Calculations on NaBi3O4Cl2 (Amm2, No. 38) with r²SCAN yield a volume of the unit cell of 370.6 Å³ and a number of atoms in the cell of 20.
Calculations on rhombohedral BTO with rigid-ion Morse (force field) (remark: doubtful) yield a volume of the unit cell (hexagonal axes, Z = 3) of 192.4 Å³ and a volume per atom of 12.83 Å³.
Calculations on the Na-Mg-Bi compound NaMgBi (F-43m, No. 216) with GGA-PBEsol yield a volume of the unit cell of 352.4 Å³ and a number of atoms in the cell of 12.
Calculations on Sn2GeSi6C (Cm, No. 8) with PET-MAD-S 1.6 (machine-learned potential) yield a volume of the unit cell (20 atoms) of 416.1 Å³.
Calculations on ordered NaHg0.5Cd0.5 (Fm-3m, No. 225) with r²SCAN yield a volume of the unit cell (16 atoms) of 402.6 Å³.
With r2SCAN+rVV10, we obtain for Hg6As2ICl2 (P-1) a volume of the unit cell (11 atoms) of 314.2 Å³ and a volume per atom of 28.56 Å³.
With MACE-MPA-0 (machine-learned potential), we obtain for GeBiInSe4 (I-4m2, No. 119) a volume of the unit cell (Z = 2) of 374.2 Å³.
With PET-MAD-S 1.6 (machine-learned potential), we obtain for SnIn2S2Te2 (I-4m2, No. 119) a volume of the unit cell (14 atoms) of 390.2 Å³.
With r²SCAN, we obtain for Ga4AlP2As3 (R3m, No. 160) a volume of the unit cell (hexagonal axes, 30 atoms) of 653.0 Å³.
With GGA-PBE, we obtain for Pb2ZrTiO6 (PZT 50/50) (P4/mmm, No. 123) a volume of the unit cell of 136.5 Å³, a number of atoms in the cell of 10 and a volume per atom of 13.65 Å³.
With r²SCAN, we obtain for Ag3AsCl6 (P2_1, No. 4) a volume of the unit cell (Z = 2) of 504.8 Å³.
Calculations on Zn2TiGeO6 (R3, No. 146) with PBE0+SOC yield a volume of the unit cell (hexagonal axes) of 294.4 Å³, a number of formula units Z of 3 and a volume per atom of 9.815 Å³.
Calculations on LaLuO3 (P63/mmc) with r²SCAN yield a volume of the unit cell of 161.3 Å³ and a number of atoms in the cell of 10.
With PET-OMat-S (machine-learned potential), we obtain for the Ru-Co-Cu-Al compound Ru4CoCu3Al8 (Amm2, No. 38) a volume of the unit cell of 424.1 Å³ and a number of formula units Z of 2.
Calculations on the Zr-Zn-In-Sn compound Zr6Zn4InSn (I4/mmm, No. 139) with SOGGA yield a volume of the unit cell of 451.1 Å³ and a number of formula units Z of 2.
With r²SCAN, we obtain for the V-Al compound V5Al17 (I4/mmm, No. 139) a volume of the unit cell of 653.8 Å³ and a number of atoms in the cell of 44.
Calculations on Mo2CoSn (P3) with r²SCAN yield a volume of the unit cell of 1521 Å³ and a number of atoms in the cell of 80.
With r²SCAN, we obtain for Ra2SiSb4 (I-42d, No. 122) a volume of the unit cell (Z = 4) of 1073 Å³.
With DFT-LDA, we obtain for Ga3P2As (Cm) a volume of the unit cell of 491.9 Å³ and a number of atoms in the cell of 24.
Calculations on Ti2Ni4ZnAl (P-3m1) with SevenNet-0 (machine-learned potential) yield a volume of the unit cell of 106.9 Å³, a number of atoms in the cell of 8 and a volume per atom of 13.36 Å³.
With r2SCAN+rVV10, we obtain for Sr3Se2S (Cc) a volume of the unit cell (24 atoms) of 946.3 Å³.
With r²SCAN, we obtain for B2 quicklime a volume of the unit cell (2 atoms) of 24.46 Å³.
Calculations on BSeF (Amm2, No. 38) with DFT-LDA yield a volume of the unit cell of 109.5 Å³ and a number of atoms in the cell of 6.
With rigid-ion Morse (force field), we obtain for strontium zirconium tin oxide (Sr2ZrSnO6) (P4/mmm, No. 123) a volume of the unit cell of 139.5 Å³, a number of atoms in the cell of 10 and a volume per atom of 13.95 Å³.
With r²SCAN, we obtain for scandium nitride (Sc6N5) (C2/m, No. 12) a volume of the unit cell of 276.1 Å³ and a number of formula units Z of 2.
With r²SCAN, we obtain for LaYRh2B2N2 (P4mm, No. 99) a volume of the unit cell of 107.1 Å³, a number of formula units Z of 1 and a volume per atom of 13.39 Å³.
With r²SCAN, we obtain for calcium cobalt aluminum oxide (CaCoAlO4) (P2_1/m, No. 11) a volume of the unit cell (14 atoms) of 150.1 Å³ and a volume per atom of 10.72 Å³.
With r²SCAN, we obtain for the La-Co-Cu-Ag compound La2Co4Cu5Ag (C2/m, No. 12) a volume of the unit cell (48 atoms) of 757.4 Å³ and a volume per atom of 15.78 Å³.
Calculations on the Ni-Cu compound Ni2Cu3 (I4/mmm, No. 139) with MACE-MPA-0 (machine-learned potential) yield a volume of the unit cell of 115.3 Å³ and a number of formula units Z of 2.
With SCAN+rVV10, we obtain for the La-Ni-Cu compound La2NiCu (Amm2, No. 38) a volume of the unit cell of 187.3 Å³, a number of atoms in the cell of 8 and a volume per atom of 23.41 Å³.
With PET-OMat-S (machine-learned potential), we obtain for strontium gold antimonide (Sr2AuSb) (Amm2, No. 38) a volume of the unit cell (8 atoms) of 261.2 Å³.
Calculations on Cd3(AsO4)(BO3) (Pna2_1, No. 33) with r²SCAN yield a volume of the unit cell (48 atoms) of 626.4 Å³ and a volume per atom of 13.05 Å³.